According to r²SCAN, La2Pt3GaSn4 in P-4m2 has an electrons per atom (filled shells, Ga 4s) of 1.2, a band centre from the Fermi level (filled shells, Ga 4s) of -6.61 eV, an electrons per atom (filled shells, Ga 4p) of 2.1, a band centre from the Fermi level (filled shells, Ga 4p) of -3.95 eV, an electrons per atom (filled shells, Sn 5s) of 1.3 and a band centre from the Fermi level (filled shells, Sn 5s) of -8.03 eV.
According to r2SCAN+U, CdNp₄O₁₂ in C2/m has an electrons per atom (filled shells, Cd 4d) of 9.9, a band centre from the valence band top (filled shells, Cd 4d) of -7.59 eV, an electrons per atom (filled shells, Np 6d) of 1.5, a band centre from the valence band top (filled shells, Np 6d) of -3.85 eV, an electrons per atom (filled shells, Np 5f) of 3.5 and a band centre from the valence band top (filled shells, Np 5f) of -1.92 eV.
According to r2SCAN+U, Cs₄Ag₃NpBr₁₂ in Im3̄m has a site moments (Np) of 3.01 μB.
At the r2SCAN+U level, Ni3V(PO4)4 in Pm shows a site moments (V) of 0.11 μB.
According to AM05, Sr₂HfMoO₆ in Fm3̄m (constrained to the Ba₂HfMoO₆ lattice) has a spin polarisation near the Fermi level of 49.61 % and a largest spin moment on one atom of 0.717 μB.
According to r²SCAN, Y2MgSnC in P4/mmm has a resistivity times mean free path along worst axis of 86.7 ×10⁻¹⁶ Ω m².
According to r²SCAN, Cr2AsP in Pmmn has a quadrupole coupling size (As) of 16.4 MHz, a highest NQR line (As) of 8.23 MHz, a field gradient Vzz (P) of -0.19 ×10²¹ V/m² and a field gradient's asymmetry (P) of 0.06.
According to r²SCAN, Y₃Pd₂Ga₉ in Immm has a unscreened plasma energy of free electrons of 2.89 eV, a least unscreened plasma energy over polarisations of 2.69 eV, a lowest plasmon of 14.49 eV, a sunlight absorbed by an opaque piece of 40 %, a daylight through a 10 nm film of 15 % and a width of hyperbolic range of 0.00 eV.
At the r²SCAN level, LaRh in P6₃/mmc shows a shear modulus of 25.8 GPa, a Young's modulus of 70.2 GPa, a Poisson ratio of 0.36, a density of 8.11 g/cm³, a hydrostatic bulk modulus of 84.8 GPa and a universal anisotropy index of 0.03.
According to r2SCAN shifted to the HSE06 gap, AgBiPtS3 in P212121 has a refractive index at long wavelengths of 3.39, an electronic permittivity of 11.5, a refractive index at 589 nm of 4.56, a birefringence at long wavelengths of 0.311, a birefringence at 589 nm of 1.250 and an onset of direct absorption at 1 per μm of 1.59 eV.
According to r2SCAN+rVV10, C₁₃H₁₂Br₂N₂OZn in P1̄ has a mean electron mass of 20.00 m_e.
At the r2SCAN+U level, K₂VCl₄F₂ in C2/m shows a largest spin moment within a sphere of 0.75 μB.